r2SCAN+rVV10 with HSE06 band edges predicts that I4/mmm In(101) on I41/a BaWO4(001) (remark: this method failed a lab check: a barrier's change between two metals on one substrate) has an electron injection barrier of 1.53 eV and a hole injection barrier of 4.69 eV.

r2SCAN+rVV10 with HSE06 band edges gives trigonal SrZn2P2(0001) with a cubic RuAl(100) overlayer, coincidence cell 2 (remark: this method failed a lab check: a barrier's change between two metals on one substrate) an electron injection barrier of 0.511 eV and a hole injection barrier of 0.935 eV.

r2SCAN with HSE06 band edges predicts that RhTe/Ge(110) (remark: this method failed its lab check) has an electron injection barrier of 0.59 eV and a hole injection barrier of 0.06 eV.

r2SCAN with HSE06 band edges gives MoSi2/BP(110) (remark: this method failed a lab check: a barrier's change between two contacts on one III–V crystal; this method failed a lab check: a barrier's change between two nitrides or other such compounds on Si or Ge) an electron injection barrier of 1.53 eV and a hole injection barrier of 0.419 eV.

r2SCAN+rVV10 with HSE06 band edges predicts that tetragonal CdAs2(100) with a fcc Al(110) overlayer, coincidence cell 3 (remark: this method failed a lab check: a barrier's change between two metals on one substrate) has an electron injection barrier of 0.157 eV and a hole injection barrier of 0.752 eV.

r2SCAN with hybrid band edges gives the Ge–a-Zr0.6Hf0.4O2 interface (remark: a learned potential made the glass; this method failed its lab check) an electron barrier from Ge into Zr0.6Hf0.4O2 of 2.233 eV and a hole barrier from Ge into Zr0.6Hf0.4O2 of 2.783 eV.

r2SCAN with HSE06 band edges predicts that TiCu2Al/Ga2AsSb(110) (remark: this method failed its lab check) has an electron injection barrier of -0.15 eV and a hole injection barrier of 0.56 eV.

r2SCAN+rVV10 with HSE06 band edges predicts that P6222 NbSi2(0001) on P63/mmc MoTe2(0001) (remark: this method failed a lab check: a barrier's change between two metals on one substrate) has an electron injection barrier of 0.25 eV and a hole injection barrier of 0.96 eV.

r2SCAN+rVV10 with HSE06 band edges gives P63/mmc V2AlC(0001) on Pbcm CaNb2O4(010) (remark: this method failed a lab check: a barrier's change between two metals on one substrate) an electron injection barrier of 2.07 eV and a hole injection barrier of 0.02 eV.

r2SCAN with HSE06 band edges predicts that ZrCr2 on InGaAs2(001) (remark: this method failed its lab check) has an electron injection barrier of -0.11 eV and a hole injection barrier of 0.63 eV.

r2SCAN+rVV10 with HSE06 band edges predicts that Cu3Au(111) deposited on β-silicon nitride-structured Si3N4(0001) has an electron injection barrier of 3.93 eV.

r2SCAN+rVV10 with HSE06 band edges gives Pt(100)/single-layer α-In2Se3 (tetrahedral In down) (remark: the sheet didn't stay whole; this method failed a lab check: a barrier's change between two contacts, against spectra) an electron injection barrier of 0.300 eV and a hole injection barrier of 1.24 eV.

r2SCAN with HSE06 band edges gives Hf3Si2/Ge(111) an electron injection barrier of 0.67 eV and a hole injection barrier of -0.02 eV.

r2SCAN+rVV10 with HSE06 band edges gives Pnma Co2Si(100) on Fm-3m CaS(100) (remark: this method failed a lab check: a barrier's change between two metals on one substrate) an electron injection barrier of 1.25 eV and a hole injection barrier of 2.15 eV.

r2SCAN+rVV10 with HSE06 band edges gives orthorhombic SrBi2Ta2O9(100) with a hexagonal Zr3Al3C5(0001) overlayer, coincidence cell 2 (remark: this method failed a lab check: a barrier's change between two metals on one substrate) an electron injection barrier of 0.857 eV and a hole injection barrier of 2.88 eV.

r2SCAN+rVV10 with HSE06 band edges gives P213 RhSi(100) on P2/c YTaO4(11-1) (remark: this method failed a lab check: a barrier's change between two metals on one substrate) an electron injection barrier of 1.64 eV and a hole injection barrier of 3.99 eV.

r2SCAN+rVV10 with HSE06 band edges gives monoclinic HfS3(001) with a TaN(11-20) (P-6m2) overlayer (remark: this method failed a lab check: a barrier's change between two metals on one substrate) an electron injection barrier of 0.17 eV and a hole injection barrier of 1.77 eV.

r2SCAN with HSE06 band edges predicts that CaAl2 on β-Ga2O3(100) (remark: this method failed its lab check) has an electron injection barrier of 0.07 eV and a hole injection barrier of 4.12 eV.

r2SCAN with HSE06 band edges gives VB2 on 4H-SiC(000-1) (remark: this method failed its lab check) an electron injection barrier of 0.96 eV and a hole injection barrier of 2.17 eV.

r2SCAN+rVV10 with HSE06 band edges predicts that Fm-3m Ag(111) on I41/amd TiO2(101) (remark: this method failed a lab check: a barrier's change between two metals on one substrate) has an electron injection barrier of 0.15 eV and a hole injection barrier of 3.44 eV. In the lab, Ag on TiO2 shows a Schottky barrier for electrons of 0.9 eV (approximate, after annealing in air at 250 C for 1 h, I-V).

r2SCAN with HSE06 band edges predicts that Ru/ZnS(110) (remark: this method failed a lab check: a barrier's change between two contacts on one III–V crystal; this method failed a lab check: a barrier's change between two nitrides or other such compounds on Si or Ge) has an electron injection barrier of 1.34 eV and a hole injection barrier of 2.02 eV.

r2SCAN with HSE06 band edges predicts that CoSi2/InAs(100) (remark: this method failed a lab check: a barrier's change between two contacts on one III–V crystal; this method failed a lab check: a barrier's change between two nitrides or other such compounds on Si or Ge) has an electron injection barrier of -0.158 eV and a hole injection barrier of 0.407 eV.

r2SCAN with HSE06 band edges gives TaPd2 on GaAs(001) (remark: this method failed its lab check) an electron injection barrier of 0.59 eV and a hole injection barrier of 0.64 eV.

r2SCAN with HSE06 band edges predicts that Fe3Pt/GaN(10-10) (remark: this method failed its lab check) has an electron injection barrier of 0.87 eV and a hole injection barrier of 2.28 eV.

r2SCAN with HSE06 band edges predicts that YIn3/4H-SiC(0001) (remark: this method failed its lab check) has an electron injection barrier of 1.24 eV and a hole injection barrier of 1.90 eV.

r2SCAN+rVV10 with HSE06 band edges gives Zn(0001) deposited on LaScO3(100) an electron injection barrier of 2.32 eV.

r2SCAN+rVV10 with HSE06 band edges predicts that Fm-3m ScAs(100) on Pbcn CaNb2O6(100) (remark: this method failed a lab check: a barrier's change between two metals on one substrate) has an electron injection barrier of 1.82 eV and a hole injection barrier of 3.47 eV.

r2SCAN+rVV10 with HSE06 band edges predicts that Sb(0001) deposited on TiO2-terminated BaTiO3(001) has an electron injection barrier of 0.56 eV.

r2SCAN with HSE06 band edges gives Cr3Si on Si(001), with segregated Al (remark: this method failed its lab check) an electron injection barrier of 0.58 eV and a hole injection barrier of 0.54 eV.

r2SCAN with HSE06 band edges predicts that LaPd3 on AlN(000-1) (remark: this method failed its lab check) has an electron injection barrier of 2.48 eV and a hole injection barrier of 3.13 eV.

r2SCAN with HSE06 band edges gives Hf2Si/Si(111), with Te segregation (remark: this method failed its lab check) an electron injection barrier of 0.28 eV and a hole injection barrier of 0.84 eV.

r2SCAN with HSE06 band edges predicts that Zr/CdSe(000-1) (remark: this method failed a lab check: a barrier's change between two contacts on one III–V crystal; this method failed a lab check: a barrier's change between two nitrides or other such compounds on Si or Ge) has an electron injection barrier of -0.10 eV and a hole injection barrier of 1.51 eV.